Computed values

optB86b-vdW gives BaCuAlSi2 (I-4m2) a mean density of states in a window of roughly ±0.2 eV centred on EF of 0.244 states/eV per atom.
r2SCAN predicts that L12 MnPt3 (Pm-3m) (at 300 K) has a 50% thermal conductivity accumulation frequency of 65 cm⁻¹ and a 90% thermal conductivity accumulation frequency of 140 cm⁻¹.
r2SCAN predicts that Se in place of Ge or Si at the interface of Ti5Si3(0001) on Si0.5Ge0.5(111) (1.88×10¹⁴ per cm²) (remark: another sort of site lies lower; a lone dopant may differ; an idealized interface; this method failed its lab check) has a Schottky barrier height for electrons, φBn of 0.45 eV and a SBH for holes of 0.15 eV.
PBEsol predicts that Al2PBi (I-42d) has a V/N of 25.4 A^3/atom.
r2SCAN gives Mo4RhB4 (C2/m) an E_form of -0.46 eV/atom.
r2SCAN+rVV10 gives Ba2AgZn3Sb4 (P-4m2) a spectral position of the reflectivity minimum of 720 nm and a reflectance at the dip minimum of 39 %.
r2SCAN gives Ti6O2N (Pnnm) an average interband dielectric loss factor ε″ over the 800–2500 nm band of 31.
rSCAN gives Ba2AuSb (Fm-3m) (+1.5% biaxial strain in the (001) plane) a V/N of 36.5 A^3/atom.
r2SCAN shifted to the HSE06 gap gives ZnHfN2 (R-3m) a real part of the refractive index at 589 nm with the electric field perpendicular to c of 2.69 and a refractive index along the c axis at 589 nm of 2.78.
r2SCAN predicts that CsRbPbSi (I41/a) has an E_form of -0.25 eV/atom.
r2SCAN gives NaRa4B3N6 (Im-3m) a ΔE_hull of 0.0 meV atom⁻¹, a cohesion energy of 4.93 eV/atom, a mass per unit volume of 6.49 g/cm3 and a ΔEf with SOC of -1.060 eV/atom.
HSE06 gives BeScAlSe4 (I-4) a calculated energy gap of 3.01 eV.
r2SCAN predicts that BaCrPu2N4 (Cmcm) has a total magnetic moment per atom of 1.50 μ_B/atom.
r2SCAN predicts that Nb2Mn3Si (P63/mmc) has a shear modulus G of 113 GPa and an elastic modulus (E) of 279 GPa.
r2SCAN with HSE06 band edges gives Al on Cu's site in CuAlCl4 (P-42c) (in the growth that favours it most) (remark: further charges may be stable) a midgap formation energy of 4.51 eV.
r2SCAN+rVV10 predicts that Zr2Fe3Co (R-3m) has a maximum local magnetic moment of 2.56 Bohr magnetons, a saturation magnetisation μ_0M_s of 0.92 T, a spin polarization ratio at the Fermi energy (absolute value) of 8 % and an energy of the lowest non-ferromagnetic order relative to the ferromagnetic state of 90 meV per magnetic atom.
r2SCAN with HSE06 band edges gives Mg_Al in pyrope garnet Mg3Al2Si3O12 (remark: further charges may be stable) a ZPL energy for electron capture by the 0 charge state of 5.47 eV, a Franck-Condon shift dFC for capture of an electron by a center of charge 0 of 2.19 eV, an average phonon energy for electron capture in charge state 0 of 71 meV, a Huang–Rhys factor (lower bound) for electron capture in the 0 charge state of 30.7, a classical electron capture barrier for charge state 0 of 1.23 eV and a luminescence peak if a centre of charge 0 captures an electron radiatively of 3.28 eV.
r2SCAN gives FeCuSb2 (P-3m1) a second-order elastic constant C11 of 125 GPa, a second-order elastic constant C12 of 68.0 GPa, a second-order elastic constant C13 of 53.1 GPa, a second-order elastic constant C33 of 146 GPa, a second-order elastic constant C44 of 37.1 GPa and a second-order elastic constant C14 of -4.9 GPa.
r2SCAN+rVV10 predicts that Pb2US4 (Pbam) has an average QTAIM charge of Pb of 1.11 e, an average QTAIM charge of U of 2.12 e and an average QTAIM charge of S of -1.09 e.
MACE-MPA-0 (machine-learned potential) gives Ba3Ti2O6 (I4/mmm) a wavenumber of the lowest-lying optical phonon at the Brillouin zone centre (negative if imaginary) of 60.56 cm⁻¹.
r2SCAN gives Sr2IrCu3Sn4 (P-4m2) a bare plasma frequency ωpl of 4.76 eV, a √⟨v_F²⟩ of 6.42 ×10⁵ m/s, a ρλ of 14.9 ×10⁻¹⁶ Ω m², a lowest Drude plasma frequency of 2.06 eV, a maximum Drude plasma frequency of 5.65 eV and a best-axis ρλ of 10.7 ×10⁻¹⁶ Ω m².
r2SCAN+U predicts that BaNi(SeO4)2 (R-3) (at 600 K) has a median free path of the heat carriers of 6.0 nm, a median speed of heat-carrying phonons of 2.1 km/s and a thermal-conductivity-weighted median phonon lifetime of 2.2 ps.
r2SCAN predicts that Fe5Ni2 (I4/mmm) (remark: elastically unstable) has a second-order elastic constant C11 of 194 GPa, a second-order elastic constant C12 of 205 GPa, a second-order elastic constant C13 of 166 GPa, a second-order elastic constant C33 of 212 GPa, a second-order elastic constant C44 of 115 GPa and a second-order elastic constant C66 of 111 GPa.
r2SCAN predicts that BaSrCu2Se2F2 (P4mm) has a one-dimensional rms displacement of Ba atoms at 0 K of 0.038 Å, a one-dimensional rms displacement of Sr atoms at 0 K of 0.042 Å, a one-dimensional rms displacement of Cu atoms at 0 K of 0.063 Å, a one-dimensional rms displacement of Se atoms at 0 K of 0.045 Å and a one-dimensional rms displacement of F atoms at 0 K of 0.063 Å.